[r2SCAN meta-GGA] monoclinic Ba2LiB5O10 (P2_1/m, No. 11), T = 300 K: lattice thermal conductivity along the a axis = 3.1 W/m·K, lattice thermal conductivity along the b axis = 1.2 W/m·K, c-axis lattice thermal conductivity = 1.6 W/m·K
[r2SCAN meta-GGA] LiRhS2 (P-3m1), at 600 K: lattice contribution to the thermal conductivity = 4.5 W/m·K, isotopically pure lattice thermal conductivity = 4.5 W/m·K, lattice thermal conductivity of a polycrystal with 100 nm grains = 3.8 W/m·K, lattice thermal diffusivity α_L = 1.8 mm²/s, C_V/V = 2.55 MJ/(m³ K), heat-capacity-weighted anharmonic linewidth-to-frequency ratio in percent = 6.8
[r2SCAN meta-GGA] SrCaGaGeN (P21/m), at 600 K: lattice thermal conductivity along the a axis = 1.8 W/m·K, lattice thermal conductivity along the b axis = 2.4 W/m·K, c-axis lattice thermal conductivity = 1.2 W/m·K
[r2SCAN meta-GGA] tetragonal BiGaNi2Ti2 (I-42d, No. 122), T = 300 K: lattice contribution to the thermal conductivity = 8.6 W/m·K, isotopically pure lattice thermal conductivity = 8.8 W/m·K, lattice thermal conductivity of a polycrystal with 100 nm grains = 4.5 W/m·K, lattice thermal diffusivity α_L = 3.8 mm²/s, C_V/V = 2.30 MJ/(m³ K), heat-capacity-weighted anharmonic linewidth-to-frequency ratio in percent = 0.62
[r2SCAN meta-GGA] orthorhombic PtGeSe (Pca2_1, No. 29), T = 300 K: lattice thermal conductivity along the a axis = 16 W/m·K, lattice thermal conductivity along the b axis = 12 W/m·K, c-axis lattice thermal conductivity = 17 W/m·K
[r2SCAN meta-GGA] Sr3MgGe2 (Ibam), at 300 K: lattice contribution to the thermal conductivity = 1.6 W/m·K, isotopically pure lattice thermal conductivity = 1.6 W/m·K, lattice thermal conductivity of a polycrystal with 100 nm grains = 1.2 W/m·K, lattice thermal diffusivity α_L = 1.3 mm²/s, C_V/V = 1.27 MJ/(m³ K), heat-capacity-weighted anharmonic linewidth-to-frequency ratio in percent = 2.4
[r2SCAN meta-GGA] Ga2Al2As2O9 (Pbam), at 300 K: lattice contribution to the thermal conductivity = 6.6 W/m·K, isotopically pure lattice thermal conductivity = 6.6 W/m·K, lattice thermal conductivity of a polycrystal with 100 nm grains = 3.8 W/m·K, C_V/V = 2.54 MJ/(m³ K)
[r2SCAN meta-GGA] Tb2Te4O11 (C2/c), at 600 K: lattice thermal conductivity along the a axis = 1.9 W/m·K, lattice thermal conductivity along the b axis = 1.5 W/m·K, c-axis lattice thermal conductivity = 1.4 W/m·K
[r2SCAN meta-GGA] monoclinic Al2Mg2CaN4 (Cm, No. 8), T = 600 K: lattice thermal conductivity along the a axis = 5.0 W/m·K, lattice thermal conductivity along the b axis = 8.4 W/m·K, c-axis lattice thermal conductivity = 5.1 W/m·K
[r2SCAN meta-GGA] Cu3NbSe2S2 (Cmm2), at 600 K: lattice thermal conductivity along the a axis = 2.4 W/m·K, lattice thermal conductivity along the b axis = 2.3 W/m·K, c-axis lattice thermal conductivity = 2.4 W/m·K
[r²SCAN+rVV10] rhombohedral BeK4P2 (R-3m, No. 166), T = 300 K: lattice contribution to the thermal conductivity = 1.7 W/m·K, isotopically pure lattice thermal conductivity = 1.7 W/m·K, lattice thermal conductivity of a polycrystal with 100 nm grains = 1.3 W/m·K, lattice thermal diffusivity α_L = 1.4 mm²/s, C_V/V = 1.20 MJ/(m³ K), heat-capacity-weighted anharmonic linewidth-to-frequency ratio in percent = 4.0
[r²SCAN+rVV10] orthorhombic BaAsF (Cmcm, No. 63), T = 300 K (remark: metallic, and in good metals electrons carry most of the heat; the lattice part leaves out scattering by electrons, so may be too high): lattice thermal conductivity along the a axis = 3.6 W/m·K, lattice thermal conductivity along the b axis = 2.4 W/m·K, c-axis lattice thermal conductivity = 4.2 W/m·K
[r2SCAN meta-GGA] CuBSeS (Cc), at 300 K: lattice thermal conductivity along the a axis = 8.0 W/m·K, lattice thermal conductivity along the b axis = 7.0 W/m·K, c-axis lattice thermal conductivity = 8.8 W/m·K
[r²SCAN+rVV10] orthorhombic ErSeI (Pmmn, No. 59), T = 300 K: lattice thermal conductivity along the a axis = 4.1 W/m·K, lattice thermal conductivity along the b axis = 3.3 W/m·K, c-axis lattice thermal conductivity = 0.57 W/m·K
[r2SCAN meta-GGA] alpha-AlCaF5, T = 300 K: lattice contribution to the thermal conductivity = 4.7 W/m·K, isotopically pure lattice thermal conductivity = 4.7 W/m·K, lattice thermal conductivity of a polycrystal with 100 nm grains = 3.9 W/m·K, lattice thermal diffusivity α_L = 1.8 mm²/s, C_V/V = 2.54 MJ/(m³ K), heat-capacity-weighted anharmonic linewidth-to-frequency ratio in percent = 3.8
[r2SCAN meta-GGA] orthorhombic ScCuNa2F7 (Pnma, No. 62), T = 300 K: lattice thermal conductivity along the a axis = 1.4 W/m·K, lattice thermal conductivity along the b axis = 1.5 W/m·K, c-axis lattice thermal conductivity = 1.3 W/m·K